MgAu2F8 [P21/c], S-on-F substitution, site 4e at 0.43 0.7 0.28 by r²SCAN with HSE06 band edges -> transition level above valence band (+1/0) 1.75 eV, transition level below conduction band (+1/0) 2.44 eV, transition level above valence band (0/-1) 3.58 eV, transition level below conduction band (0/-1) 0.60 eV
PrErH2Cl4 [P-6m2], native H interstitial by HSE06 (remark: 4f levels left out) -> transition level above valence band (+1/-1) 3.57 eV, transition level below conduction band (+1/-1) 1.43 eV